First-principles data

With r²SCANh, we obtain for BGO (bismuth germanate) a magnetic moment of 0.00 μB/formula unit.
With r²SCAN+D3(BJ), we obtain for O1-cobalt dioxide (remark: other calculations of this phase find no net moment) a magnetic moment of 1.00 μB/formula unit.
With r2SCAN, we obtain for orthorhombic Cu2TlBr3 (space group No. 63) a magnetic moment per formula unit of 0.00 μB.
Calculations on monoclinic AgCs2Cl4 (space group No. 11) with HSE06 yield a magnetic moment per formula unit of 0.00 μB.
Calculations on BaZnPuO5 (space group C2/c) with r2SCAN yield a net magnetic moment of 0.00 μB per formula unit.
Calculations on Bi13Se2 (space group P-3m1) with r²SCAN+rVV10 yield a net magnetic moment of 0.00 μB/formula unit.
With r2SCAN, we obtain for cubic Al12Mg5Li12 (space group No. 217) a total magnetic moment of 0.00 μB/formula unit.
Calculations on Li2Zr7N10 (space group C2/m) with r2SCAN yield a total magnetic moment of 0.00 μB per formula unit.
With r2SCAN, we obtain for tetragonal NdNaO2 (space group No. 141) (remark: 4f moments left out) a net magnetic moment of 0.00 μB/formula unit.
With r²SCAN+rVV10, we obtain for Sr10Nb6O25 (space group P-6) a total magnetic moment of 0.00 μB/formula unit.
Calculations on trigonal CoRhRu (space group No. 156) with r2SCAN (remark: another spin order may be lower) yield a magnetic moment per formula unit of 2.26 μB.
With r²SCANh, we obtain for tetragonal IrSnIn5Si2O8S (space group No. 79) a total magnetic moment of 0.00 μB per formula unit.
Calculations on orthorhombic HgCuRa2 (space group No. 38) with r2SCAN yield a net magnetic moment of 0.00 μB per formula unit.
With r²SCAN+rVV10, we obtain for BaBiCl (space group I4/mmm) a net moment per formula unit of 0.00 μB.
With r²SCAN+D4, we obtain for trigonal Bi2Hf (space group No. 164) a net moment per formula unit of 0.00 μB.
With r²SCAN+U, we obtain for orthorhombic PuK2RbO5 (space group No. 71) a total spin moment of 0.00 μB/formula unit.